Calculated properties

We ran DFT-HSE06 on the (010) facet of MnFe2Co3 in Cmmm (film thickness 12.0 Å) and found that its net spin moment is 2.64 μ_B/atom.

We ran DFT-r2SCAN on BaMg5Cu2 in Immm and found that its width of the energy range where the principal components of Re ε differ in sign is 0.00 eV and its average imaginary part of the interband relative permittivity (800–2500 nm) is 39.

When TaNi2B2 in I4/mmm is calculated with DFT-r2SCAN, the density of states at the Fermi level is 0.41 per eV per atom.

We ran DFT-r2SCAN on Cs4Zn3F10 in Cmce and found that its K_0 is 38 GPa.

We ran rVV10 on VMoS2Se2 in P-6m2 and found that its min. optical phonon freq. at Γ (imag. as negative) is 28.38 cm⁻¹.

We ran DFT-r2SCAN on Ti6PtGa5 in Immm and found that its formation enthalpy is -0.61 eV atom⁻¹.

We ran DFT-r2SCAN on AlTaO4 in I41/a and found that its K_0 is 258 GPa.

We ran DFT-r2SCAN on PaCm2O6 in Immm and found that its d_NN(Pa–O) is 2.27 Å and its Cm–O nearest-neighbor distance is 2.38 Å.

When InAl3P3As in Pmm2 (+1.5% biaxial strain in the (001) plane) is calculated with SevenNet-l3i5 (machine-learned potential), the cell volume per atom is 23.2 A^3/atom.

We ran DFT-r2SCAN on YAl3 in P63/mmc and found that its formation enthalpy is -0.40 eV atom⁻¹.

We ran r2SCAN+rVV10 on 121Sb Mössbauer spectroscopy of LaZnSb in P3m1 and found that its Sb isomer shift relative to InSb is 1.48 mm/s, its electric quadrupole interaction parameter eQV_zz for antimony is 3.38 mm/s, its electric field gradient V_zz at Sb is -7.72 ×10²¹ V/m² and its Sb-site field-gradient asymmetry parameter is 0.00.

When Gd2Mo3O12 in P-421m is calculated with DFT-r2SCAN, the electron DOS mass m_de is 2.1 m_0, the effective density of states at the conduction band edge at 300 K is 7.4e+19 per cm³, the separation between the lowest conduction band and the next one of the same spin is 0.22 eV, the effective mass of a hole (m*_h) is 49 m_0, the hole DOS mass m_dh is 28 m_0 and the hole effective density of states (Nv) at 300 K is 3.7e+21 per cm³.

We ran r2SCAN+rVV10 with HSE06 band edges on a lead dopant on a thallium site in Tl3BSe3 in P21/m (defect at 4f (0.27, 0.56, 0.67), synthesis conditions under which it forms most readily) and found that its formation energy (charge +1, Fermi level at VBM) is 0.13 eV and its formation energy (charge 0, Fermi level at VBM) is 1.36 eV.

When FeZr6Br14 in Cmce is calculated with r2SCAN+rVV10, the avg. Bader charge (Fe) is -2.27 e, the avg. Bader charge (Zr) is 1.85 e and the avg. Bader charge (Br) is -0.63 e.

We ran r2SCAN+rVV10 on Tl2PtBr4Cl2 in C2/m and found that its b-axis electron effective mass is 0.46 m_0, its m_e* (4° from [001]) is 0.48 m_0 and its conduction-band effective mass 4° off the bc-plane normal is 0.75 m_0.

We ran r2SCAN+rVV10 on the cubic SrO(100)/tetragonal SnO2(100) interface and found that its work of separation is 0.560 J m-2, its shortest interfacial contact distance is 2.61 Å and its interface dipole is -1.91 eV.

When Ag4CoF7 in P-1 is calculated with r2SCAN+U, the average Bader volume per Ag atom is 18.2 Å^3, the average Bader volume per Co atom is 7.2 Å^3 and the average Bader volume per F atom is 12.3 Å^3.

When the (100) facet of Ba2GaSn3 in Cm (Ba termination above Ga and, on the other side, Ba termination above Sn) is calculated with DFT-r2SCAN, the average surface energy is 0.74 J m-2 and the directionally averaged mean tensile surface stress f is 0.2 N/m.

We ran DFT-r2SCAN on AuGeSiP3 in Cm (at a temperature of 300 K) and found that its frequency at 50% cumulative lattice thermal conductivity is 34 cm⁻¹ and its frequency at 90% cumulative lattice thermal conductivity is 148 cm⁻¹.

When ScPt4Zn3 in I4/mmm is calculated with DFT-r2SCAN, the d_NN(Pt–Zn) is 2.65 Å and the d_NN(Sc–Pt) is 2.76 Å.

When CaMnPtGe2 in I-4m2 is calculated with DFT-r2SCAN, the Fermi-level DOS projected onto Ca 3d orbitals (per eV per Ca atom) is 0.18, the Fermi-level DOS projected onto Mn 3d orbitals (per eV per Mn atom) is 0.37, the Fermi-level DOS projected onto Pt 5d orbitals (per eV per Pt atom) is 0.29, the Fermi-level DOS projected onto Ge 4s orbitals (per eV per Ge atom) is 0.028 and the Fermi-level DOS projected onto Ge 4p orbitals (per eV per Ge atom) is 0.27.

When InP2N4 in P-62m is calculated with DFT-HSE06, the theoretical VBM–CBM gap is 4.14 eV.

We ran DFT-HSE06 on K2AuBr7 in I4/mmm and found that its theoretical direct gap E_g^dir is 1.92 eV, its theoretical electronic band gap E_g with SOC included is 1.74 eV and its theoretical lowest direct energy gap with spin–orbit effects is 1.90 eV.

We ran r2SCAN+rVV10 on Cu2HgSnTe2S2 in C2 and found that its optical absorption per unit volume of a small spherical particle in water between 400 and 700 nm is 9.9 μm²/μm³ and its optical absorption per unit volume of a small spherical particle in water between 700 and 1350 nm is 3.8 μm²/μm³.

When hexagonal Y2O2S in P-3m1 is calculated with AFQMC on cohesion (with the RPA's size correction), the AFQMC atomization energy per atom is 7.00 eV atom⁻¹ and the relative correlation contribution to the cohesive energy is 28 %.

When NdZnB5O10 in P21/c is calculated with DFT-r2SCAN, the energy separation between the two highest valence bands is 0.00 eV.

We ran DFT-r2SCAN on Na8CmSi6O18 in R-3m and found that its hole effective density of states (Nv) at 300 K is 4e+20 per cm³, its splitting between the top valence band and the next same-spin band is 0.00 eV and its separation of the valence-band edges of the two spin channels is 0.52 eV.

We ran rVV10 on BiSBr in P21/m (under biaxial strain of +1.6% in the (100) plane, other dimensions fixed) and found that its min. optical phonon freq. at Γ (imag. as negative) is 36.62 cm⁻¹.

We ran r2SCAN+rVV10 on CsFe2S3 in Cmcm and found that its effective electron mass in the c direction is 12 m_0, its electron effective mass along [100] is 17 m_0 and its b-axis electron effective mass is 24 m_0.

We ran r2SCAN with HSE06 band edges on the copper self-interstitial in AgCu2PS4 in I-42m (remark: further charges may be stable) and found that its zero-phonon line for hole capture in charge state -1 is 1.85 eV, its E_rel (h⁺ capture at q = -1) is 0.32 eV, its mean phonon energy of the q → q + 1 hole-capture transition with q = -1 is 27 meV, its Huang–Rhys factor (lower bound) for hole capture in the -1 charge state is 11.8, its classical barrier height E_b for nonradiative h⁺ capture at q = -1 is 1.81 eV and its emission maximum assuming radiative hole capture by a center of charge -1 is 1.53 eV.

We ran DFT-r2SCAN on ordered K0.75Na0.25AgNO3F in P1 and found that its K_0 is 30 GPa.

When Ti2VO5 in C2/c is calculated with r2SCAN+U, the theoretical Kane energy E_P of the lowest direct interband transition is 0.03 eV, the theoretical offset of the absorption edge above E_g is 0.10 eV, the birefringence (λ = 589 nm) is 0.818 and the index of refraction n for 589 nm light is 1.77.